* tetragonal HgBa2CoO4 (space group P4/mmm): DFT (PBEsol) unit-cell volume 139.2 Å³, number of atoms in the cell 8
* tetragonal ScNi4Zn2 (space group I4/mmm): r2SCAN meta-GGA unit-cell volume 177.7 Å³, number of formula units Z 2
* rock-salt sodium iodide: RPBE unit cell volume 298.5 Å³, number of formula units Z 4
* orthorhombic Ba3In3Al2 (space group Cmcm): r2SCAN meta-GGA unit cell volume (32 atoms) 1053 Å³, volume per atom 32.91 Å³